Computed values

Calculations on Pt(111) on Mg-ended KMgF3(001) (cubic perovskite structure) with r²SCAN+rVV10 yield a film–substrate separation of 2.77 angstrom. With r²SCAN+rVV10, we obtain for W(110) on YAlO3(001) (orthorhombic perovskite structure) a film–substrate separation of 1.80 angstrom. Calculations on the corundum-structured Al<sub>2</sub>O<sub>3</sub> (11−20)/In (101) interface with r²SCAN+rVV10 yield a film–substrate separation of 2.36 angstrom. With r²SCAN+rVV10, we obtain for Na(110) on Ta2O5(100) (B-type pentoxide structure) a film–substrate separation of 1.45 angstrom. Calculations on the β-gallia-structured Al<sub>2</sub>O<sub>3</sub> (100)/TiN (001) interface with r²SCAN+rVV10 yield a film–substrate separation of 2.91 angstrom. With r²SCAN+rVV10, we obtain for the WSi<sub>2</sub> (110)/Pd (111) interface a film–substrate separation of 2.05 angstrom.